Calculated properties

With HSE06+BSE, we obtain for HfSnSi₂O₈ (No. 10) a lowest direct exciton binding energy of 0.534 eV and a n_BSE(589 nm) of 1.950. With HSE06+BSE, we obtain for GaAgCsFrF₆ (No. 216) a lowest direct exciton binding energy of 2.130 eV and a n_BSE(589 nm) of 1.627. With G0W0+BSE, we obtain for SrGeSeO₆ (No. 149) a lowest direct exciton binding energy of 1.524 eV, a lowest dipole-allowed exciton energy of 4.962 eV and a n_BSE(589 nm) of 1.832. With HSE06+BSE, we obtain for H3Se2 (P1) (at 4 GPa) a lowest direct exciton binding energy of 0.575 eV and a n_BSE(589 nm) of 2.796. With HSE06+BSE, we obtain for ZnN₆ (No. 5) a lowest direct exciton binding energy of 2.384 eV, a lowest dipole-allowed exciton energy of 4.292 eV and a n_BSE(589 nm) of 1.848. With G0W0+BSE, we obtain for NbInF₆ (No. 225) a lowest direct exciton binding energy of 1.814 eV and a n_BSE(589 nm) of 1.463. With HSE06+BSE, we obtain for AlZnScO₄ (No. 160) (under uniaxial strain of +2.4% in the [0001] direction) a lowest direct exciton binding energy of 0.488 eV, a lowest dipole-allowed exciton energy of 4.420 eV and a n_BSE(589 nm) of 2.008. With HSE06+BSE, we obtain for AuK₃CsCl₃ (No. 221) (+3% (111) biaxial strain) a lowest direct exciton binding energy of 2.035 eV and a lowest dipole-allowed exciton energy of 3.712 eV.